{"formula": "CaGa2SnO6", "sg": "R-3", "case": "holes", "xc": "r2SCAN+SOC", "S (300 K, doping 1e+18 cm⁻³) [μV/K]": 831, "S (300 K, doping 1e+19 cm⁻³) [μV/K]": 633, "S (300 K, doping 1e+20 cm⁻³) [μV/K]": 435, "S (300 K, doping 1e+21 cm⁻³) [μV/K]": 240}
{"formula": "BaBe2(BO3)2", "sg": "Fddd", "case": "electrons", "xc": "r2SCAN+SOC", "S (300 K, doping 1e+18 cm⁻³) [μV/K]": -424, "S (300 K, doping 1e+19 cm⁻³) [μV/K]": -237, "S (300 K, doping 1e+20 cm⁻³) [μV/K]": -118, "S (300 K, doping 1e+21 cm⁻³) [μV/K]": -44}
{"formula": "yttrium tantalate", "sg": "P21/c", "case": "holes", "xc": "r2SCAN+SOC", "S (300 K, doping 1e+18 cm⁻³) [μV/K]": 653, "S (300 K, doping 1e+19 cm⁻³) [μV/K]": 455, "S (300 K, doping 1e+20 cm⁻³) [μV/K]": 261, "S (300 K, doping 1e+21 cm⁻³) [μV/K]": 93}
{"formula": "Cs2S3", "sg": "Cmc21", "case": "holes", "xc": "r2SCAN+SOC", "remark": "The undoped crystal's own electrons and holes change the coefficient by 10 μV/K or more up to 10¹⁸ per cm³ at 900 K, and the second set's often at heavier doping and lower temperature too. Those values hang on the gap, and on giving electrons and holes the same relaxation time. r2SCAN usually makes a gap too narrow. HSE06 gives these bands a gap of 2.41 eV; The holes are so heavy that they may hop rather than move in bands, which the calculation assumes", "S (300 K, doping 1e+18 cm⁻³) [μV/K]": 708, "S (300 K, doping 1e+19 cm⁻³) [μV/K]": 510, "S (300 K, doping 1e+20 cm⁻³) [μV/K]": 313, "S (300 K, doping 1e+21 cm⁻³) [μV/K]": 126}
{"formula": "FePSe", "sg": "P21/c", "case": "holes", "xc": "r2SCAN+SOC", "remark": "The undoped crystal's own electrons and holes change the coefficient by 10 μV/K or more up to 10¹⁸ per cm³ at 300 K, up to 10²⁰ at 600 K and up to 10²⁰ at 900 K, and the second set's often at heavier doping and lower temperature too. Those values, of which some even have their sign reversed, hang on the gap, and on giving electrons and holes the same relaxation time. r2SCAN usually makes a gap too narrow. HSE06 gives these bands a gap of 0.94 eV", "S (300 K, doping 1e+18 cm⁻³) [μV/K]": 487, "S (300 K, doping 1e+19 cm⁻³) [μV/K]": 344, "S (300 K, doping 1e+20 cm⁻³) [μV/K]": 165, "S (300 K, doping 1e+21 cm⁻³) [μV/K]": 73}
{"formula": "KLi3PbO4", "sg": "P-1", "case": "holes", "xc": "r2SCAN+SOC", "remark": "The holes are so heavy that they may hop rather than move in bands, which the calculation assumes", "S (300 K, doping 1e+18 cm⁻³) [μV/K]": 767, "S (300 K, doping 1e+19 cm⁻³) [μV/K]": 568, "S (300 K, doping 1e+20 cm⁻³) [μV/K]": 371, "S (300 K, doping 1e+21 cm⁻³) [μV/K]": 178}
{"formula": "CdIn2SiAs4", "sg": "I-42m", "case": "electrons", "xc": "r2SCAN+SOC", "remark": "The undoped crystal's own electrons and holes change the coefficient by 10 μV/K or more up to 10¹⁸ per cm³ at 900 K, and the second set's often at heavier doping and lower temperature too. Those values hang on the gap, and on giving electrons and holes the same relaxation time. r2SCAN usually makes a gap too narrow. HSE06 gives these bands a gap of 0.94 eV", "S (300 K, doping 1e+18 cm⁻³) [μV/K]": -136, "S (300 K, doping 1e+19 cm⁻³) [μV/K]": -42}
{"formula": "ε-hafnium dihydride", "case": "holes", "xc": "HSE06+SOC", "S (300 K, doping 1e+18 cm⁻³) [μV/K]": -5, "S (300 K, doping 1e+19 cm⁻³) [μV/K]": -5, "S (300 K, doping 1e+20 cm⁻³) [μV/K]": -5, "S (300 K, doping 1e+21 cm⁻³) [μV/K]": -4}
{"formula": "Li4(BH4)(NH2)3", "sg": "I213", "case": "holes", "xc": "HSE06+SOC", "remark": "The holes are so heavy that they may hop rather than move in bands, which the calculation assumes", "S (300 K, doping 1e+18 cm⁻³) [μV/K]": 743, "S (300 K, doping 1e+19 cm⁻³) [μV/K]": 544, "S (300 K, doping 1e+20 cm⁻³) [μV/K]": 347, "S (300 K, doping 1e+21 cm⁻³) [μV/K]": 153}
{"formula": "Sc2Pt3Si2", "sg": "Pbam", "case": "electrons", "xc": "r2SCAN+SOC", "remark": "The undoped crystal's own electrons and holes change the coefficient by 10 μV/K or more up to 10²¹ per cm³ at 300 K, up to 10²¹ at 600 K and up to 10²¹ at 900 K, and the second set's often at heavier doping and lower temperature too. Those values, of which some even have their sign reversed, hang on the overlap, and on giving electrons and holes the same relaxation time. HSE06 gives these bands no gap", "S (300 K, doping 1e+18 cm⁻³) [μV/K]": 10, "S (300 K, doping 1e+19 cm⁻³) [μV/K]": 10, "S (300 K, doping 1e+20 cm⁻³) [μV/K]": 10, "S (300 K, doping 1e+21 cm⁻³) [μV/K]": 2}
{"formula": "AgInF4", "sg": "P21/c", "case": "holes", "xc": "HSE06+SOC", "S (300 K, doping 1e+18 cm⁻³) [μV/K]": 705, "S (300 K, doping 1e+19 cm⁻³) [μV/K]": 507, "S (300 K, doping 1e+20 cm⁻³) [μV/K]": 310, "S (300 K, doping 1e+21 cm⁻³) [μV/K]": 125}
{"formula": "lithium thioindate", "sg": "Pna21", "case": "electrons", "xc": "HSE06+SOC", "S (300 K, doping 1e+18 cm⁻³) [μV/K]": -352, "S (300 K, doping 1e+19 cm⁻³) [μV/K]": -167, "S (300 K, doping 1e+20 cm⁻³) [μV/K]": -48}
{"formula": "alpha-silver antimony sulfide", "sg": "C2/c", "case": "electrons", "xc": "r2SCAN+SOC", "S (300 K, doping 1e+18 cm⁻³) [μV/K]": -526, "S (300 K, doping 1e+19 cm⁻³) [μV/K]": -330, "S (300 K, doping 1e+20 cm⁻³) [μV/K]": -152}
{"formula": "Y3O3S", "sg": "R-3", "case": "holes", "xc": "HSE06+SOC", "S (300 K, doping 1e+18 cm⁻³) [μV/K]": 763, "S (300 K, doping 1e+19 cm⁻³) [μV/K]": 564, "S (300 K, doping 1e+20 cm⁻³) [μV/K]": 366, "S (300 K, doping 1e+21 cm⁻³) [μV/K]": 167}
{"formula": "Bi3ScO7", "sg": "C2221", "case": "holes", "xc": "r2SCAN+SOC", "remark": "The undoped crystal's own electrons and holes change the coefficient by 10 μV/K or more up to 10²⁰ per cm³ at 300 K, up to 10²¹ at 600 K and up to 10²¹ at 900 K, and the second set's often at heavier doping and lower temperature too. Those values, of which some even have their sign reversed, hang on the overlap, and on giving electrons and holes the same relaxation time. r2SCAN can close a real gap. HSE06 gives these bands a gap of 0.12 eV", "S (300 K, doping 1e+18 cm⁻³) [μV/K]": -69, "S (300 K, doping 1e+19 cm⁻³) [μV/K]": -64, "S (300 K, doping 1e+20 cm⁻³) [μV/K]": 1, "S (300 K, doping 1e+21 cm⁻³) [μV/K]": 80}
{"formula": "Rb2LiAsO4", "sg": "Cmc21", "case": "electrons", "xc": "HSE06+SOC", "S (300 K, doping 1e+18 cm⁻³) [μV/K]": -391, "S (300 K, doping 1e+19 cm⁻³) [μV/K]": -202, "S (300 K, doping 1e+20 cm⁻³) [μV/K]": -62}
{"formula": "GeSe2", "sg": "Ibam", "case": "electrons", "xc": "r2SCAN+SOC", "S (300 K, doping 1e+18 cm⁻³) [μV/K]": -400, "S (300 K, doping 1e+19 cm⁻³) [μV/K]": -210, "S (300 K, doping 1e+20 cm⁻³) [μV/K]": -67}
{"formula": "tetragonal Rb2KScF6", "case": "holes", "xc": "HSE06+SOC", "remark": "The holes are so heavy that they may hop rather than move in bands, which the calculation assumes", "S (300 K, doping 1e+18 cm⁻³) [μV/K]": 839, "S (300 K, doping 1e+19 cm⁻³) [μV/K]": 641, "S (300 K, doping 1e+20 cm⁻³) [μV/K]": 442, "S (300 K, doping 1e+21 cm⁻³) [μV/K]": 244}
{"formula": "Ca3GaAs3", "sg": "Pnma", "case": "holes", "xc": "HSE06+SOC", "S (300 K, doping 1e+18 cm⁻³) [μV/K]": 367, "S (300 K, doping 1e+19 cm⁻³) [μV/K]": 188, "S (300 K, doping 1e+20 cm⁻³) [μV/K]": 86, "S (300 K, doping 1e+21 cm⁻³) [μV/K]": 12}
{"formula": "monoclinic gallium(III) sulfide", "sg": "Cc", "case": "electrons", "xc": "r2SCAN+SOC", "S (300 K, doping 1e+18 cm⁻³) [μV/K]": -331, "S (300 K, doping 1e+19 cm⁻³) [μV/K]": -151, "S (300 K, doping 1e+20 cm⁻³) [μV/K]": -59, "S (300 K, doping 1e+21 cm⁻³) [μV/K]": -39}
{"formula": "LaAlTe2", "sg": "Pm", "case": "holes", "xc": "HSE06+SOC", "S (300 K, doping 1e+18 cm⁻³) [μV/K]": 290, "S (300 K, doping 1e+19 cm⁻³) [μV/K]": 130, "S (300 K, doping 1e+20 cm⁻³) [μV/K]": 56}
{"formula": "Ba3SrSb2O9", "sg": "P-1", "case": "electrons", "xc": "HSE06+SOC", "S (300 K, doping 1e+18 cm⁻³) [μV/K]": -378, "S (300 K, doping 1e+19 cm⁻³) [μV/K]": -190, "S (300 K, doping 1e+20 cm⁻³) [μV/K]": -61}